Computed values

F-43m BN(110) covered by I4/m Ti5Te4(110) was studied in r²SCAN+rVV10, where its d_min (film–substrate) equals 2.19 angstrom and its interface dipole potential step ΔV equals -0.66 eV.
Within r²SCAN and r²SCAN+rVV10, In2Se5Sn (P1, No. 1) (remark: signs depend on the cell's orientation) is found to have an electro-optical coefficient r22 of 6.96 pm/V, an electro-optical coefficient r13 of 6.22 pm/V, an electro-optical coefficient r51 of 6.08 pm/V, an electro-optical coefficient r32 of -4.94 pm/V, an electro-optical coefficient r31 of -4.43 pm/V and an electro-optical coefficient r43 of -4.42 pm/V.
Within r²SCAN, the (110) surface of La2PdZn (P21/m) (10.6 Å film) is found to have a surface formation energy of 1.06 J m⁻².
La3Mg3Ni2 (C2/m, No. 12) was studied in r²SCAN, where its elastic constant C46 equals -0.6 GPa.